Simulation summary

Task: estimate the AMSET without the carriers' screening of phonons (r2SCAN's bands fitted to HSE06's, with spin-orbit coupling) result for Zn<sub>2</sub>Ni<sub>3</sub>O<sub>8</sub> (#12).
Answer: share of polar phonons in the pure crystal's scattering of electrons at 900 K 93 %, ratio of the best axis's peak power factor with electrons at 900 K by AMSET to the worst axis's at that doping 2.1, peak power factor with electrons at 900 K by AMSET along the best axis 19.8 μW/(cm K²), conductivity with 10¹⁹ electrons per cm³ at 900 K by AMSET 5 S/cm and mobility with 10¹⁹ electrons per cm³ at 900 K by AMSET 3 cm²/(V s)

Task: estimate the r2SCAN+rVV10 result for cubic NaBr(100) deposited on cubic Mg<sub>3</sub>NF<sub>3</sub>(100).
Answer: work of separation 0.754 J/m², shortest distance across 2.60 Å and interface dipole 1.12 eV